DFT results

With r2SCAN+rVV10, we obtain for BiInS2 (P21/m) an elastic constant (C11) of 65.5 GPa, an elastic constant (C12) of 26.2 GPa, an elastic constant (C13) of 32.8 GPa, an elastic constant (C22) of 79.7 GPa, an elastic constant (C23) of 22.1 GPa and an elastic constant (C33) of 43.4 GPa. With r2SCAN, we obtain for zirconium oxyphosphate (Cmce, No. 64) (remark: without LO-TO splitting) a highest zone-center phonon of 1287 cm⁻¹. With HSE06, we obtain for Al1 F6 Li1 Ni1 (P4₂nm, No. 102) a sizes of the largest moments within atomic spheres (Ni) of 1.77 μB. Calculations on a substitutionally disordered alloy of Cu₂Zn₀.₇₅Mg₀.₂₅SiS₄ (Pmn2₁, No. 31) with HSE06 yield a gaps to the conduction edge at other points (near k = (0, 0, 0.4)) of 3.05 eV and a gaps to the conduction edge at other points (near k = (0, 0, 0.22)) of 3.10 eV. Calculations on the (11-20) surface of Ru2CoNi3 (P3m1) (5.2 Å film) with r2SCAN (remark: doubtful) yield a work function of 4.45 eV. With r2SCAN with HSE06 band edges, we obtain for Ba vacancy in BaSm2PtO5 (P4/mbm) (remark: further charges may be stable) an emission width at 300 K (electron capture at charge -1) of 0.57 eV. With r2SCAN, we obtain for LiMnOs3 (P212121) a largest atomic moment of 3.60 μB, a magnetisation of 0.00 T, a size of the spin polarisation at Fermi level of 0.00 % and a lead of parallel spins over the best other order of -52 meV per magnetic atom. Calculations on Cs2 Nd1 Te4 Y1 (P2/m, No. 10) with r2SCAN yield a formation energy of -1.68 eV per atom. Calculations on C₁₃H₉ClOS (P2₁, No. 4) with r2SCAN+rVV10 yield an elastic constant (C46) of 2.0 GPa. Calculations on K4 Pa3 Te8 Zr1 (R3̄m, No. 166) with r2SCAN+rVV10 yield a sizes of spin moments (with spin-orbit coupling, Pa) of 1.34 μB and a sizes of spin moments (with spin-orbit coupling, Zr) of 0.84 μB. Calculations on nitrogen incorporated on the oxygen sublattice (NO) in petedunnite (CaZnSi₂O₆) (8f site at (0.15, 0.02, 0.01), most favorable growth conditions for the defect) with r2SCAN with HSE06 band edges yield a formation energy with Fermi level at valence band top (charge +1) of 2.31 eV, a formation energy with Fermi level at valence band top (charge 0) of 2.71 eV and a formation energy with Fermi level at valence band top (charge -1) of 4.58 eV. With r2SCAN, we obtain for strontium zirconium oxide (R3̄, No. 148) a mean Bader charge (Sr) of 1.62 e, a mean Bader charge (Zr) of 2.62 e and a mean Bader charge (O) of -1.41 e. Calculations on RuAl2 (I4/mmm) with r2SCAN + spin-orbit coupling (remark: The undoped crystal's own electrons and holes change the coefficient by 10 μV/K or more up to 10¹⁹ per cm³ at 300 K, up to 10²⁰ at 600 K and up to 10²⁰ at 900 K, and the second set's often at heavier doping and lower temperature too. Those values hang on the overlap, and on giving electrons and holes the same relaxation time. HSE06 gives these bands a gap of 0.45 eV) yield a undoped conductivity over relaxation time (a, 300 K) of 5.5 ×10¹⁸ per Ω m s, a undoped conductivity over relaxation time (a, 600 K) of 12 ×10¹⁸ per Ω m s, a undoped conductivity over relaxation time (a, 900 K) of 21 ×10¹⁸ per Ω m s, a undoped conductivity over relaxation time (c, 300 K) of 9.5 ×10¹⁸ per Ω m s, a undoped conductivity over relaxation time (c, 600 K) of 21 ×10¹⁸ per Ω m s and a undoped conductivity over relaxation time (c, 900 K) of 37 ×10¹⁸ per Ω m s. Calculations on Ga1 Sc4 Zn3 (R3̄m, No. 166) with r2SCAN yield a reflectance (450 nm) of 48 %, a reflectance (550 nm) of 51 %, a reflectance (633 nm) of 53 % and a reflectance (650 nm) of 54 %. Calculations on Ga3 Hf4 (P6/mmm, No. 191) with r2SCAN yield a colour CIELAB (L*) of 79, a colour CIELAB (a*) of -1, a colour CIELAB (b*) of -1 and a colour CIELAB (C*) of 2. Calculations on Al2 As2 Ga1 In1 Sb2 (Pm, No. 6) (-0.75% isotropic strain within the (010) plane) with r2SCAN yield a longest distance from As to its first shell of neighbours of 2.621 Å and a strain normal to the (010) plane of 0.497 %.